Q: What does r²SCAN+rVV10 give for Hf3TiRh4As4 in P-43m?
A: The unit cell volume is 214.0 Å³, the number of formula units Z is 1 and the volume per atom is 17.84 Å³.

Q: What does DFT-PBEsol give for CdGa5 in P-6m2?
A: The unit cell volume is 110.7 Å³ and the number of atoms in the cell is 6.

Task: estimate the DFT (r2SCAN) result for La2Mg3Al in P63/mmc.
Answer: unit cell volume 317.8 Å³ and number of formula units Z 2

Q: What does hybrid DFT (HSE06) give for ordered BSe0.5S0.5 in R3m?
A: The unit cell volume (hexagonal axes, 12 atoms) is 205.6 Å³.

Q: What does DFT (LDA) give for NiAs-type nickel monotelluride in P63/mmc?
A: The unit cell volume is 70.13 Å³ and the number of atoms in the cell is 4.

Q: What does DFT (r2SCAN) give for LaNiSnSi in Cmcm?
A: The unit cell volume (Z = 4) is 332.8 Å³.

Task: estimate the EAM (force field) result for AgAl5 in P2/m.
Answer: unit cell volume 99.88 Å³ and number of formula units Z 1

Q: What does PET-OMAD-S (machine-learned potential) give for Sb4N5 in I4/m?
A: The unit cell volume (Z = 2) is 265.1 Å³.

Task: estimate the DFT (r2SCAN) result for niobium monoselenide in P4/nmm.
Answer: unit cell volume 80.69 Å³ and number of formula units Z 2

Q: What does hybrid DFT (HSE06) give for NaInPH in P63mc?
A: The unit cell volume is 162.0 Å³ and the number of formula units Z is 2.

Task: estimate the DFT (r2SCAN) result for Bi2S2Se in Immm.
Answer: unit cell volume (Z = 2) 301.3 Å³

Task: estimate the LAK result for nickel monoboride in P63/mmc.
Answer: unit cell volume (4 atoms) 34.70 Å³ and volume per atom 8.674 Å³